DFT results

Crystal & Space group & Theory & Strongest infrared line [cm-1] & Strongest infrared line's intensity [km/mol] & Total infrared intensity [km/mol] & Highest polar longitudinal frequency [cm-1] \\
\hline
WSi2O6 & C2/c & r²SCAN+U and HSE06 & 797 & 1613 & 8834 & 1217 \\
scheelite-type yttrium orthovanadate & - & r2SCAN & 749 & 3277 & 6435 & 920 \\
Mg$_2$ZnTeO$_6$ & R3 & r2SCAN & 513 & 1411 & 6141 & 749 \\
CaTi$_2$O$_2$(PO$_4$)$_2$ & Fdd2 & r2SCAN & 650 & 3150 & 19199 & 1143 \\
Ca1 Cu1 S2 Se1 Y1 & #63 & r2SCAN & 213 & 785 & 2285 & 322 \\
alpha-terbium(III) sulfide & - & r2SCAN & 207 & 633 & 2524 & 347 \\
(O$_2$)SnF$_5$ & C2 & r²SCAN+rVV10 and HSE06 & 621 & 324 & 2242 & 1804 \\
LaGaSe2 & Cm & r²SCAN+rVV10 and r²SCAN & 145 & 179 & 1104 & 241 \\
BaCe$_2$O$_4$ & Pnma & r²SCAN+U and HSE06 & 209 & 1957 & 6076 & 555 \\
VBr$_2$ (vanadium(II) bromide) & P$\bar{3}$m1 & r²SCAN+U+rVV10 and HSE06 & 222 & 192 & 219 & 268 \\
AuTa$_2$F$_{12}$ & P$\bar{1}$ & r²SCAN+rVV10 and HSE06 & 599 & 973 & 4213 & 740 \\
CaZn$_2$F$_6$ & C2/m & r2SCAN & 338 & 414 & 2111 & 523 \\